With the study of a defect (r2SCAN, against HSE06's band edges), we obtain for interstitial H in imiterite (Ag₂HgS₂) a ΔEf of the defect at midgap under optimal growth conditions for its formation of 0.65 eV.
Calculations on Fe₂PdPt₈ [C2/m] with DFT (r2SCAN) yield a magnetic polarization J of 0.68 T and an electron spin polarisation at εF of -21 %.